Simulation summary

We ran RPBE on PtTe [P4/nmm] (remark: on (201)) and found that its PZC (RPBE) is -0.29 V and its RPBE electric double-layer capacitance is 13.9 μF/cm².